First-principles data

crystal; space group; functional; distance to the next valence band [eV]
ZnInCl3; P1; r2SCAN+rVV10; 0.11
Sr3NbN3; P63/m; r²SCAN; 0.00
MgWO4; P2/c; r²SCAN; 0.14
α-Cs2CdI4; -; r2SCAN+rVV10; 0.02
NaLu(SeO4)2; C2/m; r²SCAN; 0.22
KCdICl2; Cmcm; r2SCAN+rVV10; 0.00
RbNaMg2P2; P4mm; r2SCAN+rVV10; 0.00
sodalite-type ZnO; -; r²SCAN; 0.00
Ba5Er8Zn4O21; I4/m; r²SCAN; 0.02
CaSnO3; R-3c; r²SCAN; 0.04
RbBa(BF4)F2; P1; r²SCAN; 0.07
GaRhMoO6; P42nm; r²SCAN; 0.00
Sr4N2BrCl; P2/m; r²SCAN; 0.00
C5H6LiN3O3; P21/c; r2SCAN+rVV10; 0.00
C4H3N3; Pc; r2SCAN+rVV10; 0.00
Ca3SnF2; Cmcm; r²SCAN; 0.02
Na2PdTe2; Cmc21; r2SCAN+rVV10; 0.02
C2H6ClN5; P212121; r2SCAN+rVV10; 0.00
Cs6RaBr8; R-3; r2SCAN+rVV10; 0.00
Bi6CrO12; R-3; r²SCAN; 0.00
C12H19NO7; P21; r2SCAN+rVV10; 0.00
Cs2NaAlBr6; P-3m1; r2SCAN+rVV10; 0.07
CuBC4N4; P-43m; r²SCAN; 0.00
Nd2WO6; C2/c; r²SCAN; 0.24